Calculations on Ga2C4N4(N2)(CN2)2 (space group Cmcm) with r2SCAN+rVV10 yield a total magnetic moment of 0.00 μB/formula unit.

With DFT-r2SCAN, we obtain for orthorhombic EuAlF5 (space group Immm) a total spin moment of 7.0 μB per formula unit.